Simulation summary

LiAgF$_{4}$ [P2$_{1}$/c] was studied in r²SCAN+rVV10, where its volumetric mass density equals 4.38 g cm⁻³, its energy above the lowest-energy combination of other phases equals 11 meV atom⁻¹ and its cohesive energy per atom equals 3.27 eV per atom.
Ca in Cu at 650 K was studied in r²SCAN, where its free energy of solute segregation to grain boundaries equals -1.33 eV, its GB segregation energy at the energetically preferred site equals -1.51 eV and its volume increase per atom of solute in solid solution equals 14.2 Å³.
Within r²SCAN, La$_{3}$Ni$_{4}$As$_{4}$ [Immm] is found to have a small-sphere absorption in water over the 400–700 nm range of 17 μm²/μm³ and a small-sphere absorption in water over the 700–1350 nm range of 6.2 μm²/μm³.
Within r²SCAN, LaTe on 3C-SiC(110) is found to have an interface energy of 2.18 J/m2.